DFT results

rhombohedral FLiBe (R-3, No. 148); HSE06; net magnetization 0.00 μB per atom